First-principles data

Crystal	Method	Remark	Result
InN(11-20)/Mg2SiO4(101)	r2SCAN+rVV10	-	work per unit area to separate the interface into two free surfaces 1.71 J/m2; minimum interfacial distance 1.98 Å; interface dipole potential 1.53 eV
Cmcm InVO4(011) on C2/m Al2O3(100)	r2SCAN+rVV10	-	work per unit area to separate the interface into two free surfaces 0.63 J/m2; minimum interfacial distance 1.95 Å; interface dipole potential 0.12 eV
Fm-3m NaCl(100) on C2221 BaNb2O6(021)	r2SCAN+rVV10	-	work per unit area to separate the interface into two free surfaces 0.37 J/m2; minimum interfacial distance 2.31 Å; interface dipole potential 0.41 eV
AgInS2(110)/AlAs(110)	r2SCAN+rVV10	-	reversible work per unit area to separate the interface into two free surfaces 1.60 J/m2; minimum distance across the interface 2.27 Å; interface dipole energy 0.05 eV
LaCuOS(001)/Hg3S2Cl2(100)	r2SCAN+rVV10	-	work per unit area to separate the interface into two free surfaces 0.83 J/m2; minimum interfacial distance 2.25 Å; interface dipole potential -0.83 eV
P213 CoSi(110) on F-43m BN(110)	r2SCAN+rVV10	this method failed a lab check: work of separation	work per unit area to separate the interface into two free surfaces 1.68 J/m2
Ag(111)/AlAsO4(0001)	r2SCAN+rVV10	this method failed a lab check: work of separation	work per unit area to separate the interface into two free surfaces 0.656 J/m2
Ge2Sb2Te5(0001)/AlSb(111)B	r2SCAN+rVV10	-	work per unit area to separate the interface into two free surfaces 0.47 J/m2; minimum interfacial distance 2.68 Å; interface dipole potential -0.27 eV
Fm-3m Rb2S(111) on P63/mmc WSe2(0001)	r2SCAN+rVV10	-	work per unit area to separate the interface into two free surfaces 0.254 J/m2; minimum interfacial distance 3.60 Å; interface dipole potential -1.03 eV
TaB2(10-11)/InF3(10-14), lattice match 2	r2SCAN+rVV10	this method failed a lab check: work of separation	work per unit area to separate the interface into two free surfaces 1.50 J/m2
Im-3m Ta(110) on F-43m BAs(110)	r2SCAN+rVV10	this method failed a lab check: work of separation	work per unit area to separate the interface into two free surfaces 4.09 J/m2
Fm-3m Au(111) on I4/mcm Nb5Ge3(110)	r2SCAN+rVV10	-	work per unit area to separate the interface into two free surfaces 3.25 J/m2; minimum interfacial distance 2.69 Å; V_CPD 1.33 eV
Pm-3m Ti3AlC(100) on I4/m Ti4O5(001)	r2SCAN+rVV10	-	work per unit area to separate the interface into two free surfaces 3.91 J/m2; minimum interfacial distance 2.04 Å; V_CPD 2.34 eV
I4/mmm In(101) on P213 CoSi(110), fit 4	r2SCAN+rVV10	-	work per unit area to separate the interface into two free surfaces 1.70 J/m2; minimum interfacial distance 2.64 Å; V_CPD -1.14 eV
Fm-3m Ir(100) on Cmc21 SrBi2Ta2O9(100)	r2SCAN+rVV10	this method failed a lab check: work of separation	work per unit area to separate the interface into two free surfaces 2.55 J/m2
FeCo(110)/RhTe(10-10)	r2SCAN+rVV10	-	work per unit area to separate the interface into two free surfaces 2.34 J/m2; minimum interfacial distance 2.53 Å; V_CPD 0.21 eV
Bi(0001)/V-ended 211 MAX-structured V2AlC(0001) stack	r2SCAN+rVV10	-	reversible work per unit area to separate the interface into two free surfaces 1.73 J/m2; equilibrium contact angle 0 deg; interface spacing 2.46 Å
Cr(110)/CrB-structured NbB(111) stack	r2SCAN+rVV10	-	reversible work per unit area to separate the interface into two free surfaces 4.22 J/m2; work of adhesion (lesser of the work of separation and twice the metal surface energy) 4.22 J/m2; equilibrium contact angle 70 deg; interface spacing 1.81 Å
Fm-3m Co(100) on I4/mmm SnF4(001)	r2SCAN+rVV10	this method failed a lab check: work of separation	work per unit area to separate the interface into two free surfaces 0.717 J/m2
BiO2(100)/SrCN2(01-12)	r2SCAN+rVV10	-	work per unit area to separate the interface into two free surfaces 0.53 J/m2; minimum interfacial distance 2.52 Å; interface dipole potential -0.48 eV
P-6m2 TaN(10-10) on Pm-3m TaIr3(100)	r2SCAN+rVV10	-	work per unit area to separate the interface into two free surfaces 3.54 J/m2; minimum interfacial distance 2.03 Å; V_CPD 0.35 eV
Pm-3m KNiF3(100) on F-43m InP(100)	r2SCAN+rVV10	-	work per unit area to separate the interface into two free surfaces 1.22 J/m2; minimum interfacial distance 2.14 Å; interface dipole potential 0.827 eV
SrSn2As2(0001)/hexagonal Si3N4(10-10)	r2SCAN+rVV10	this method failed a lab check: work of separation	work per unit area to separate the interface into two free surfaces 1.32 J/m2
ZnSiAs2(100)/SnO(001)	r2SCAN+rVV10	-	work per unit area to separate the interface into two free surfaces 0.316 J/m2; minimum interfacial distance 2.61 Å; interface dipole potential 0.499 eV